Calculated properties

- AlLiGeS4 [I-4, No. 82]: DFT (r2SCAN) field gradient Vzz (S) 14.4 ×10²¹ V/m², field gradient's asymmetry (S) 0.64, quadrupole coupling size (S) 24.1 MHz, highest NQR line (S) 12.9 MHz
- Ba2Ag3Sn [Fmmm]: DFT (r2SCAN) field gradient Vzz (Sn) -9.77 ×10²¹ V/m², field gradient's asymmetry (Sn) 0.48
- Zr4IrPd [P4/mcc]: DFT (r2SCAN) field gradient Vzz (Zr) 8.67 ×10²¹ V/m², field gradient's asymmetry (Zr) 0.77, quadrupole coupling size (Zr) 36.9 MHz, highest NQR line (Zr) 10.1 MHz, field gradient Vzz (Pd) -4.91 ×10²¹ V/m², field gradient's asymmetry (Pd) 0.00
- GdRhI [P-3m1]: r²SCAN+rVV10 field gradient Vzz (I) 3.13 ×10²¹ V/m², field gradient's asymmetry (I) 0.02, quadrupole coupling size (I) 52.0 MHz, highest NQR line (I) 15.6 MHz
- C16H22Br6F2N2Sn [P-1, No. 2]: r²SCAN+rVV10 field gradient Vzz (N) 1.60 ×10²¹ V/m², field gradient's asymmetry (N) 0.78, quadrupole coupling size (N) 0.793 MHz, highest NQR line (N) 0.750 MHz, field gradient Vzz (Sn) 2.75 ×10²¹ V/m², field gradient's asymmetry (Sn) 0.23
- Cu5PtPd2 [I4/mmm, No. 139]: DFT (r2SCAN) field gradient Vzz (Pd) 2.13 ×10²¹ V/m², quadrupole coupling size (Pd) 34.0 MHz, highest NQR line (Pd) 10.1 MHz
- LaPt2B [P6222]: DFT (r2SCAN) field gradient Vzz (La) 7.01 ×10²¹ V/m², quadrupole coupling size (La) 34.9 MHz, highest NQR line (La) 7.45 MHz, field gradient Vzz (B) 0.86 ×10²¹ V/m², field gradient's asymmetry (B) 0.73
- CuYLa2S5 [Pnma, No. 62]: DFT (r2SCAN) field gradient Vzz (Y) 1.62 ×10²¹ V/m², field gradient's asymmetry (Y) 0.32, field gradient Vzz (Cu) -1.83 ×10²¹ V/m², field gradient's asymmetry (Cu) 0.44, quadrupole coupling size (Cu) 9.75 MHz, highest NQR line (Cu) 5.03 MHz
- SnGaRh2Ba [I4mm, No. 107]: DFT (r2SCAN) field gradient Vzz (Ga) 6.88 ×10²¹ V/m², field gradient's asymmetry (Ga) 0.00, quadrupole coupling size (Ga) 28.4 MHz, highest NQR line (Ga) 14.2 MHz, field gradient Vzz (Sn) 2.97 ×10²¹ V/m², field gradient's asymmetry (Sn) 0.00
- PuK2RbI8 [P-1, No. 2]: r²SCAN+U field gradient Vzz (Rb) 1.83 ×10²¹ V/m², field gradient's asymmetry (Rb) 0.83, quadrupole coupling size (Rb) 5.90 MHz, highest NQR line (Rb) 3.27 MHz, field gradient Vzz (K) -0.50 ×10²¹ V/m², field gradient's asymmetry (K) 0.86
- Ba2MnAs2O8 [P-1, No. 2]: r²SCAN+U field gradient Vzz (Ba) 7.52 ×10²¹ V/m², field gradient's asymmetry (Ba) 0.77, quadrupole coupling size (Ba) 42.9 MHz, highest NQR line (Ba) 23.5 MHz, field gradient Vzz (Mn) 12.5 ×10²¹ V/m², field gradient's asymmetry (Mn) 0.19
- SnMgLa2O6 [R-3, No. 148]: DFT (r2SCAN) field gradient Vzz (La) 14.8 ×10²¹ V/m², field gradient's asymmetry (La) 0.00, quadrupole coupling size (La) 73.9 MHz, highest NQR line (La) 15.8 MHz, field gradient Vzz (Mg) 0.43 ×10²¹ V/m², field gradient's asymmetry (Mg) 0.00
- Al2Au4Y3 [Amm2, No. 38]: DFT (r2SCAN) field gradient Vzz (Al) -0.56 ×10²¹ V/m², field gradient's asymmetry (Al) 0.69, quadrupole coupling size (Al) 1.99 MHz, highest NQR line (Al) 0.554 MHz
- InZn2RbBr6 [C2/c, No. 15]: r²SCAN+rVV10 field gradient Vzz (Rb) 2.34 ×10²¹ V/m², field gradient's asymmetry (Rb) 0.11, quadrupole coupling size (Rb) 7.56 MHz, highest NQR line (Rb) 3.79 MHz, field gradient Vzz (Zn) 3.29 ×10²¹ V/m², field gradient's asymmetry (Zn) 0.55
- RhMnMg2As2 [Ibam, No. 72]: DFT (r2SCAN) field gradient Vzz (Mg) -1.45 ×10²¹ V/m², field gradient's asymmetry (Mg) 0.02, quadrupole coupling size (Mg) 6.95 MHz, highest NQR line (Mg) 2.09 MHz, field gradient Vzz (Mn) 1.36 ×10²¹ V/m², field gradient's asymmetry (Mn) 0.44
- TcHgRb2Cl6 [C2/m, No. 12]: r²SCAN+rVV10 field gradient Vzz (Rb) 1.85 ×10²¹ V/m², field gradient's asymmetry (Rb) 0.09, quadrupole coupling size (Rb) 5.98 MHz, highest NQR line (Rb) 2.99 MHz, field gradient Vzz (Tc) -0.46 ×10²¹ V/m², field gradient's asymmetry (Tc) 0.93
- AlFrH2 [Cmcm, No. 63]: DFT (r2SCAN) field gradient Vzz (H) 0.80 ×10²¹ V/m², field gradient's asymmetry (H) 0.03, quadrupole coupling size (H) 0.055 MHz, highest NQR line (H) 0.042 MHz
- MgLa2CaO [P4/mmm, No. 123]: r²SCAN+rVV10 field gradient Vzz (O) 0.66 ×10²¹ V/m², field gradient's asymmetry (O) 0.00, quadrupole coupling size (O) 0.411 MHz, highest NQR line (O) 0.123 MHz
- ScIrSi3 [I4mm]: DFT (r2SCAN) field gradient Vzz (Sc) 1.34 ×10²¹ V/m², field gradient's asymmetry (Sc) 0.00, quadrupole coupling size (Sc) 7.14 MHz, highest NQR line (Sc) 1.53 MHz
- lithium cerium tetraphosphate [C2/c, No. 15]: r²SCAN+U field gradient Vzz (Li) -0.11 ×10²¹ V/m², field gradient's asymmetry (Li) 0.34, quadrupole coupling size (Li) 0.107 MHz, highest NQR line (Li) 0.054 MHz
- Fe2Pd8Al [C2/m]: DFT (r2SCAN) field gradient Vzz (Fe) -1.51 ×10²¹ V/m², field gradient's asymmetry (Fe) 0.87, field gradient Vzz (Al) -1.10 ×10²¹ V/m², field gradient's asymmetry (Al) 0.06, quadrupole coupling size (Al) 3.90 MHz, highest NQR line (Al) 1.17 MHz
- FeBa3F9 [Pnma, No. 62]: r²SCAN+U field gradient Vzz (Fe) -0.50 ×10²¹ V/m², field gradient's asymmetry (Fe) 0.82
- lanthanum fluoride molybdate [C2/m, No. 12]: DFT (r2SCAN) field gradient Vzz (La) -8.83 ×10²¹ V/m², field gradient's asymmetry (La) 0.03, quadrupole coupling size (La) 44.0 MHz, highest NQR line (La) 9.42 MHz, field gradient Vzz (Mo) 6.94 ×10²¹ V/m², field gradient's asymmetry (Mo) 0.41
- InSrTlF6 [Imma, No. 74]: DFT (r2SCAN) field gradient Vzz (In) 15.6 ×10²¹ V/m², field gradient's asymmetry (In) 0.02, quadrupole coupling size (In) 292 MHz, highest NQR line (In) 48.6 MHz
- Ni4YB2 [P42/mnm, No. 136]: DFT (r2SCAN) field gradient Vzz (B) 0.45 ×10²¹ V/m², field gradient's asymmetry (B) 0.62, quadrupole coupling size (B) 0.443 MHz, highest NQR line (B) 0.235 MHz
- Sr4N2BrCl [R-3m, No. 166]: DFT (r2SCAN) field gradient Vzz (N) 1.09 ×10²¹ V/m², field gradient's asymmetry (N) 0.00, quadrupole coupling size (N) 0.537 MHz, highest NQR line (N) 0.403 MHz, field gradient Vzz (Br) 7.36 ×10²¹ V/m², field gradient's asymmetry (Br) 0.00
- Bi2GaKRb2 [Ibam, No. 72]: r²SCAN+rVV10 field gradient Vzz (Rb) -4.68 ×10²¹ V/m², field gradient's asymmetry (Rb) 0.32, quadrupole coupling size (Rb) 15.1 MHz, highest NQR line (Rb) 7.68 MHz, field gradient Vzz (K) 2.24 ×10²¹ V/m², field gradient's asymmetry (K) 0.82
- TlNiAsO4 [R-3]: r²SCAN+U field gradient Vzz (As) -5.95 ×10²¹ V/m², field gradient's asymmetry (As) 0.00, quadrupole coupling size (As) 44.8 MHz, highest NQR line (As) 22.4 MHz
- Ga2ZnAu3 [Pmmn, No. 59]: DFT (r2SCAN) field gradient Vzz (Zn) -5.57 ×10²¹ V/m², field gradient's asymmetry (Zn) 0.03, quadrupole coupling size (Zn) 16.4 MHz, highest NQR line (Zn) 4.93 MHz, field gradient Vzz (Ga) -8.23 ×10²¹ V/m², field gradient's asymmetry (Ga) 0.03
- Zn2Au3Y [P63/mmc, No. 194]: DFT (r2SCAN) field gradient Vzz (Y) -2.07 ×10²¹ V/m², field gradient's asymmetry (Y) 0.00, field gradient Vzz (Zn) 3.41 ×10²¹ V/m², field gradient's asymmetry (Zn) 0.00, quadrupole coupling size (Zn) 10.1 MHz, highest NQR line (Zn) 3.02 MHz
- HgAsP [Cm, No. 8]: r²SCAN+rVV10 field gradient Vzz (As) -11.1 ×10²¹ V/m², field gradient's asymmetry (As) 0.62, quadrupole coupling size (As) 83.7 MHz, highest NQR line (As) 44.4 MHz, field gradient Vzz (P) -4.78 ×10²¹ V/m², field gradient's asymmetry (P) 0.60
- TiRuIr2 [P4/mmm]: DFT (r2SCAN) field gradient Vzz (Ti) -0.18 ×10²¹ V/m², field gradient's asymmetry (Ti) 0.00, quadrupole coupling size (Ti) 1.05 MHz, highest NQR line (Ti) 0.224 MHz, field gradient's asymmetry (Ru) 0.00